DFT results

Task: estimate the DFT-PBEsol result for the (001) face of tetragonal ZnF2 (t_film = 4.7 Å).
Answer: surface energy per unit area 0.79 J m⁻²